First-principles data

ordered Mg0.2Zn0.8Se0.2Te0.8 (space group R3m, rhombohedral), under an applied pressure of 2 GPa | PBEsol (remark: doubtful) | ⟨ε∞⟩ 8.081 | polarization-averaged long-wavelength refractive index 2.843
K2MgGeSe4 (space group I-42m, tetragonal), (110) in-plane biaxial strain of +3.6%, no out-of-plane cell relaxation | r2SCAN+D3(BJ) | ⟨ε∞⟩ 4.484 | polarization-averaged long-wavelength refractive index 2.118